DFT results

Crystal & Symmetry & Method & Result \\
\hline
Si3Ge2Sn & P3m1 & GFN1-xTB (tight binding) & unit cell volume 145.4 Å³; number of atoms in the cell 6 \\
B2 PtAl & Pm-3m & MEAM (force field) & cell volume 28.05 Å³; number of formula units Z 1 \\
monoclinic ordered Hf$_{0.75}$Zr$_{0.25}$S$_2$ & P2/m, monoclinic & LDA & cell volume (12 atoms) 247.6 Å³ \\
Ca2MgPt2Al3 & Cm & r²SCAN & conventional cell volume (Z = 2) 329.1 Å³ \\
Sr3CaS4 & Cmmm & HSE & cell volume V (16 atoms) 422.9 Å³ \\
La2PtZn & P4/mmm & GGA-PBE & unit-cell volume (Z = 1) 102.6 Å³ \\
orthorhombic SnZnO$_2$ & Imma, orthorhombic & rVV10 & volume of the unit cell (16 atoms) 283.7 Å³ \\
perovskite potassium nickel trifluoride & - & r2SCAN+U & unit cell volume (5 atoms) 64.75 Å³ \\
tetragonal MnCs$_3$F$_7$ & P4/mbm, tetragonal & r2SCAN+U & cell volume V (22 atoms) 433.6 Å³ \\
cubic BiCdBaNa & F-43m, cubic & MACE-MPA-0 (machine-learned potential) & unit cell volume 553.6 Å³; number of formula units Z 4; volume per atom 34.60 Å³ \\
orthorhombic InCd$_2$AgS$_4$ & Pmn2$_1$, orthorhombic & r2SCAN+rVV10 & volume of the unit cell (Z = 2) 394.7 Å³; volume per atom 24.67 Å³ \\
ZrTiO4 & P-4m2 & PET-MAD-S 1.6 (machine-learned potential) & unit cell volume (6 atoms) 63.69 Å³ \\
monoclinic Y$_2$C$_2$Te & C2/m, monoclinic & r²SCAN & cell volume (10 atoms) 199.4 Å³ \\
tetragonal Pd$_5$FeCo$_2$ & I4/mmm, tetragonal & BEEF-vdW & volume of the unit cell 229.2 Å³; number of formula units Z 2 \\
Ag3Sn & Pm-3m & GGA-PBEsol & cell volume (Z = 1) 72.64 Å³; volume per atom 18.16 Å³ \\
rhombohedral AgSr$_2$N & R-3m, rhombohedral & r2SCAN+rVV10 & unit-cell volume (hexagonal axes, 12 atoms) 293.9 Å³; volume per atom 24.49 Å³ \\
rhombohedral NiBaS$_2$O$_8$ & R-3, rhombohedral & SevenNet-0 (machine-learned potential) & conventional cell volume (hexagonal axes) 472.6 Å³; number of atoms in the cell 36 \\
orthorhombic Cd$_2$BeSSe$_2$ & Imm2, orthorhombic & PET-OMat-S (machine-learned potential) & unit cell volume (12 atoms) 285.1 Å³ \\
cubic TlSr & Pm-3m, cubic & r²SCAN & volume of the unit cell (Z = 1) 67.36 Å³ \\
In2Se3 & R3m & r²SCAN & conventional cell volume (hexagonal axes, Z = 3) 427.3 Å³; volume per atom 28.49 Å³ \\
rhombohedral VSb$_3$S$_8$ & R-3m, rhombohedral & vdW-DF2 & unit-cell volume (hexagonal axes, 36 atoms) 913.2 Å³ \\
tetragonal ZnFeMn$_2$C & P4/mmm, tetragonal & vdW-DF2 & volume of the conventional unit cell (5 atoms) 60.11 Å³ \\
hexagonal HfCuO$_3$ & P6$_3$cm, hexagonal & r2SCAN+U & unit cell volume (30 atoms) 339.9 Å³ \\
monoclinic Zn$_4$CdSe$_2$Te$_3$ & Cm, monoclinic & r²SCAN & unit-cell volume (20 atoms) 546.9 Å³ \\
monoclinic Al$_2$Hf$_4$Si$_3$Ge & Cm, monoclinic & GGA-PBEsol & unit cell volume 333.0 Å³; number of atoms in the cell 20; volume per atom 16.65 Å³ \\
orthorhombic Al$_3$Ru$_2$Ta$_3$ & Pmm2, orthorhombic & GGA-PBE & unit cell volume 126.8 Å³; number of atoms in the cell 8 \\
rhombohedral Mo$_4$WNb$_2$ & R3m, rhombohedral & SevenNet-l3i5 (machine-learned potential) & unit-cell volume (hexagonal axes, 21 atoms) 347.2 Å³ \\
wurtzite indium phosphide & - & r²SCAN & unit-cell volume 103.1 Å³; number of formula units Z 2 \\
rhombohedral AlIrF$_6$ & R-3, rhombohedral & HSE & unit cell volume (hexagonal axes, Z = 3) 283.3 Å³ \\
magnesite (magnesium carbonate) & - & r2SCAN+rVV10 & unit cell volume (hexagonal axes, Z = 6) 275.4 Å³ \\
tetragonal Na$_2$ZnN$_{12}$ & I-42m, tetragonal & r²SCAN & volume of the unit cell (Z = 2) 574.8 Å³ \\
tetragonal PbHg$_2$Pd$_9$ & I4mm, tetragonal & r²SCAN & volume of the unit cell (Z = 2) 392.6 Å³ \\